| Compound | Symmetry | System | Functional | Result |
|---|---|---|---|---|
| LuRb<sub>6</sub>S<sub>4</sub> | P6<sub>3</sub>mc | - | r2SCAN+rVV10 | volume 35.7 Å³/atom |
| LiAg4F7 | P1 | - | DFT-r2SCAN | distance to the next valence band of its spin 0.02 eV |
| ordered In<sub>1.5</sub>Ga<sub>0.5</sub>O<sub>3</sub> | R-3 | Mg-for-Ga substitution, Wyckoff site 3a, x = 0, y = 0, z = 0 | r2SCAN with HSE06 band edges | emission width at 300 K (electron capture at charge 0) 0.54 eV |
| WPbF<sub>6</sub> | Fm-3m | in the unit cell of CaWF<sub>6</sub> | DFT (LDA) | lowest optical phonon at the zone centre (negative if imaginary) -162.1 cm⁻¹ |